First-principles data

DFT-PBEsol run on GaAl3P2As2 [Cmm2] finished: cell volume V = 345.4 Å³, number of formula units Z = 2
DFT-PBEsol run on Rh3Cu2 [R-3m] finished: cell volume V (hexagonal axes, 15 atoms) = 192.0 Å³
OFR2 run on NaAlS2 [I-4m2] finished: cell volume V = 158.2 Å³, number of atoms in the cell = 8, volume per atom = 19.78 Å³
DFT (r2SCAN) run on CaMgCu2As2 [Pnnm] finished: cell volume V = 221.0 Å³, number of formula units Z = 2